DFT results

formula	space group	case	theory	remark	result
orthorhombic Co5Ni6Pd	Cmmm, orthorhombic	-	r²SCAN with spin–orbit coupling	-	μ₀M_spin 1.28 T
trigonal Cs2AmBr6	P-3m1, trigonal	-	r²SCAN+rVV10	-	volume per atom 36 Å³ per atom
monoclinic Co2(OH)3Cl	C2/m, monoclinic	-	r²SCAN+U	-	Co RMS displacement per axis at 298 K 0.096 Å; O RMS displacement per axis at 298 K 0.099 Å; H RMS displacement per axis at 298 K 0.167 Å; Cl RMS displacement per axis at 298 K 0.110 Å
rhombohedral Ag6IrBr12	R-3, rhombohedral	-	r²SCAN+rVV10	-	DOS(E_F) (with SOC) 0.49 per eV per atom
trigonal Ba3CaBi2O9	P-3m1, trigonal	conduction electrons	HSE06 with spin–orbit coupling	-	absolute Seebeck coefficient S(T = 600 K) at doping level N = 1e+18 cm⁻³ -406 μV K⁻¹; absolute Seebeck coefficient S(T = 600 K) at doping level N = 1e+19 cm⁻³ -216 μV K⁻¹; absolute Seebeck coefficient S(T = 600 K) at doping level N = 1e+20 cm⁻³ -73 μV K⁻¹
orthorhombic BaCrO4(210) surface	Pnma, orthorhombic	terminated by O over O and BaCrO2, from the bulk band edges	HSE	-	surface IP 8.7 eV
tetragonal NiCrAsO6	P4_2nm, tetragonal	-	r²SCAN+U	-	volume per atom 9 Å³ per atom
Pd3Au4Zn2	Immm	-	r²SCAN	-	bare Drude plasma energy 6.57 eV; minimum unscreened ħω_p over polarizations 6.22 eV; plasmonic figure of merit −ε′/ε″ at 633 nm 0.64; fraction of incident sunlight absorbed by an opaque specimen 32 %; luminous transmittance of a 10 nm thick film 31 %; width of the hyperbolic region 0.00 eV
Sr2Ge(100) on an AlN(10-10) substrate	-	-	r²SCAN+rVV10	-	work of separation 1.53 J m⁻²; shortest nearest-neighbour distance across the interface 2.51 Å; interface dipole -1.39 eV
monoclinic MnPaTiO6	C2/c, monoclinic	-	r²SCAN+U	-	E_hull 195 meV atom⁻¹; density ρ 6.52 g cm⁻³; ΔE_f with SOC -3.018 eV/atom
Eu2PdH4	Pnma	(010) surface, ending in H over Eu2PdH2, from the bulk band edges	r²SCAN	-	surface electron affinity (EA) 2.2 eV
half-Heusler ZrNiSb	-	-	r²SCAN	-	minimum Ni–Sb interatomic distance 2.65 Å; minimum Zr–Ni interatomic distance 2.65 Å
ZrTa2Si2	P4/mbm	-	GGA-PBEsol	-	min. optical phonon freq. at Γ (imag. as negative) 101.7 cm-1; phonon-limited in-plane resistivity ρ_ab at 300 K 27.30 uOhm cm; ρ_c (phonon-limited, 300 K) 19.94 uOhm cm; electron-phonon coupling constant λ 0.198; electronic MFP λ_e (T = 300 K) 12.26 nm
triclinic Li6Ac2O5(O2)	P-1, triclinic	-	r²SCAN	-	EFG tensor eigenvalue V_zz for Ac -33.5 ×10²¹ V/m²; asymmetry parameter of the electric field gradient at Ac 0.25
BaRhZn3	Pm-3m	-	r²SCAN	-	plasma frequency 4.41 eV; √⟨v_F²⟩ 5.76 ×10⁵ m/s; ρ_0 × λ 16.3 ×10⁻¹⁶ Ω m²
tetragonal CaHI	P4/nmm, tetragonal	conduction electrons	HSE06 with spin–orbit coupling	-	largest ratio of power factor to scattering time at 300 K 5.7 ×10¹⁰ W/(m K² s); largest ratio of power factor to scattering time at 900 K 35 ×10¹⁰ W/(m K² s)
cubic ScZrRuIr	F-43m, cubic	-	r²SCAN	-	DOS(E_F) (with SOC) 0.21 per eV per atom; SOC-corrected cohesive energy 6.44 eV/atom
orthorhombic CsOH·2H2O	Pca2_1, orthorhombic	praseodymium substitutional on cesium	DD-RSH-CAM	further charges may be stable; 4f levels left out	E(+2/+1) - E_VBM 7.44 eV; E_CBM - E(+2/+1) 1.98 eV; E(+1/0) - E_VBM 7.60 eV; E_CBM - E(+1/0) 1.82 eV
ScZr2P	Cmcm	-	r²SCAN	-	elastic constant C11 177 GPa; elastic constant C12 56.9 GPa; elastic constant C13 94.1 GPa; elastic constant C22 140 GPa; elastic constant C23 71.2 GPa; elastic constant C33 184 GPa
monoclinic Ca5Si2N6	C2/m, monoclinic	iron substitutional on calcium, site 4i at 0.09 0 0.71	r²SCAN with HSE06 band edges	-	E(-1/-2) - E_VBM 3.64 eV
Zr4C2O	C2/m	-	r²SCAN	-	σ_abs/V for a small spherical nanoparticle in water at λ = 400–700 nm 16 μm²/μm³; σ_abs/V for a small spherical nanoparticle in water at λ = 700–1350 nm 5.6 μm²/μm³
Rb2NaTa3O9	P-3m1	-	HSE	-	density ρ 7.629 g cm⁻³; average nearest-neighbor distance ⟨d_NN⟩ 2.162 Å; cell length a 5.657 Å; lattice parameter c 6.916 Å; ⟨d⟩ from the Rb site to its 12 NNs 2.835 Å
orthorhombic Ac4IrBr5	Immm, orthorhombic	-	r²SCAN+rVV10	-	σ_abs/V for a small spherical nanoparticle in water at λ = 400–700 nm 11 μm²/μm³; σ_abs/V for a small spherical nanoparticle in water at λ = 700–1350 nm 12 μm²/μm³
monoclinic Gd3Ni19B10	C2/m, monoclinic	-	r²SCAN	-	average Bader volume of Gd 14.8 Å³; average Bader volume of Ni 10.7 Å³; average Bader volume of B 7.9 Å³